First-principles data

| formula | symmetry | theory | strain ε of the layer when freed from the bulk [%] | interlayer d-spacing of the bulk [Å] | min. interlayer contact length [Å] |
|---|---|---|---|---|---|
| Y2P | P-3m1 | r²SCAN+rVV10 | -0.9 | 6.31 | 3.87 |